According to DFT (PBEsol), Mg3Zn5S3O2SeTe2 in Pmm2 (remark: doubtful: the cell and its end members may not have kept one structure) has an energy of mixing from Zn8S3O2SeTe2 and Mg8S3O2SeTe2 in the Pmm2 structure of -27.38 meV/atom.